Calculated properties

Crystal  Space group  Functional  Remark  Result
Na5As2H  P4mm  r2SCAN  -  cell volume 176.7 Å³; number of atoms in the cell 8; volume per atom 22.09 Å³
caesium trifluoromethoxide  P2_1/c, no. 14  r²SCAN+rVV10  -  cell volume (24 atoms) 409.2 Å³
ZrPtAu  Cmcm, no. 63  r2SCAN  -  cell volume (Z = 4) 216.6 Å³
ordered RbVBr2.5Cl0.5  Amm2, no. 38  PBEsol  not the ground state  cell volume 576.7 Å³; number of atoms in the cell 20
Zr2NbIr  Ama2, no. 40  GAM  -  cell volume 304.9 Å³; number of formula units Z 4; volume per atom 19.06 Å³
Mg3BN3  P63/mmc  r2SCAN  -  cell volume (14 atoms) 173.2 Å³
MoWPd4  Pmmn, no. 59  r2SCAN  -  cell volume 178.6 Å³; number of formula units Z 2; volume per atom 14.88 Å³
CaCo2Ge2  I4/mmm  r2SCAN  -  cell volume (10 atoms) 159.3 Å³; volume per atom 15.93 Å³
Cd2In4Bi3  R-3m, no. 166  r2SCAN  -  cell volume (hexagonal axes, 27 atoms) 764.4 Å³
isoferroplatinum (FePt3)  -  HSE06  not the ground state  cell volume 58.93 Å³; number of atoms in the cell 4; volume per atom 14.73 Å³
Na2AgAsS4  I-4, no. 82  r2SCAN  -  cell volume 369.2 Å³; number of formula units Z 2
Ag2InGaSeTe3  P1, no. 1  HSE06  -  cell volume 248.0 Å³; number of formula units Z 1
silver aluminium telluride  Pna2_1, no. 33  r2SCAN  -  cell volume 492.5 Å³; number of atoms in the cell 16
Ga4P3Sb  Amm2  PET-OMAD-S (machine-learned potential)  -  cell volume 352.5 Å³; number of atoms in the cell 16; volume per atom 22.03 Å³
Sr2MgWO6  Fm-3m  PBEsol  -  cell volume 492.8 Å³; number of formula units Z 4
La2YScO6  Cm, no. 8  LDA  -  cell volume (20 atoms) 272.3 Å³; volume per atom 13.62 Å³